According to r2SCAN+U+rVV10, Ba1 Cl8 Co2 Cu1 (No. 2) has a volume of the conventional unit cell of 281.2 Å³, a number of atoms in the cell of 12 and a volume per atom of 23.43 Å³.